Calculated properties

Sr2BiCrO6 (C2/m) was studied in r2SCAN+U, where its cell volume V (20 atoms) equals 260.8 Å³ and its volume per atom equals 13.04 Å³. Within rVV10, ZrIr (No. 221) is found to have a unit cell volume of 37.18 Å³, a number of atoms in the cell of 2 and a volume per atom of 18.59 Å³. Ni<sub>2</sub>Pt<sub>3</sub>Ga<sub>3</sub> (No. 193) was studied in DFT-r2SCAN, where its unit-cell volume equals 217.9 Å³ and its number of formula units Z equals 2. Co<sub>9</sub>Ge<sub>4</sub>B<sub>2</sub> (No. 121) was studied in DFT-r2SCAN, where its unit cell volume (30 atoms) equals 320.7 Å³ and its volume per atom equals 10.69 Å³. CoAuIn4 (P4/mmm) was studied in r2SCAN+rVV10, where its cell volume (Z = 1) equals 126.4 Å³. TaNbC2 (P4/mmm) was studied in DFT-PBEsol, where its conventional cell volume equals 43.85 Å³ and its number of formula units Z equals 1. Within DFT-PBEsol, Hf<sub>3</sub>Ta<sub>3</sub>SiAs<sub>2</sub> (No. 189) is found to have a unit cell volume of 155.8 Å³, a number of formula units Z of 1 and a volume per atom of 17.31 Å³. TiRe<sub>4</sub>OsN<sub>2</sub> (No. 187) was studied in DFT-r2SCAN, where its volume of the conventional unit cell (8 atoms) equals 96.64 Å³. GeSi<sub>5</sub> (No. 156) was studied in DFT-PBE, where its volume of the conventional unit cell equals 252.1 Å³, its number of atoms in the cell equals 12 and its volume per atom equals 21.01 Å³. Within PET-OMAD-S (machine-learned potential), SrCaS<sub>6</sub> (No. 81) is found to have a unit cell volume (8 atoms) of 162.4 Å³ and a volume per atom of 20.30 Å³. CaPtSiGe<sub>2</sub> (No. 107) was studied in DFT-HSE06, where its unit cell volume equals 189.7 Å³, its number of formula units Z equals 2 and its volume per atom equals 18.97 Å³. Ga<sub>7</sub>P<sub>2</sub>Bi<sub>2</sub>Sb<sub>3</sub> (No. 160) was studied in DFT-r2SCAN, where its unit cell volume (hexagonal axes) equals 1141 Å³, its number of atoms in the cell equals 42 and its volume per atom equals 27.16 Å³. Within r2SCAN+rVV10, EuPO<sub>3</sub> (No. 164) is found to have a volume of the conventional unit cell of 137.2 Å³ and a number of atoms in the cell of 10. CsCl-type RuSi (Pm-3m) was studied in DFT-PBE, where its cell volume V (2 atoms) equals 25.29 Å³. IrAl<sub>3</sub> (No. 194) was studied in PET-OMAD-S (machine-learned potential), where its volume of the unit cell equals 122.1 Å³, its number of atoms in the cell equals 8 and its volume per atom equals 15.26 Å³. Within SCAN, AlB3N4 (P-43m) is found to have a conventional cell volume (8 atoms) of 55.62 Å³ and a volume per atom of 6.952 Å³. Ti<sub>2</sub>GeC MAX phase was studied in r2SCAN+rVV10, where its unit-cell volume (Z = 2) equals 105.6 Å³ and its volume per atom equals 13.20 Å³. Within DFT-r2SCAN, Ti<sub>4</sub>CO (No. 119) is found to have a cell volume (12 atoms) of 154.4 Å³ and a volume per atom of 12.87 Å³. GaAl<sub>2</sub>P<sub>2</sub>As (No. 8) was studied in DFT-PBEsol, where its cell volume (12 atoms) equals 253.8 Å³. Within PET-OMat-S (machine-learned potential), SrMg5 (P6/mmm) is found to have a volume of the conventional unit cell of 166.6 Å³ and a number of atoms in the cell of 6. stannite-type Cu<sub>2</sub>CdSnTe<sub>4</sub> was studied in BEEF-vdW, where its unit cell volume equals 513.1 Å³ and its number of atoms in the cell equals 16. Within DFT-r2SCAN, B<sub>7</sub>AsP<sub>6</sub> (No. 156) is found to have a cell volume V (28 atoms) of 334.9 Å³ and a volume per atom of 11.96 Å³. Zr6RuTeSe (P-6) was studied in DFT-r2SCAN, where its volume of the conventional unit cell equals 187.2 Å³, its number of atoms in the cell equals 9 and its volume per atom equals 20.80 Å³. Within HSE12s, Pb<sub>2</sub>SnSe<sub>2</sub>Te (No. 71) is found to have a volume of the conventional unit cell (Z = 2) of 362.3 Å³.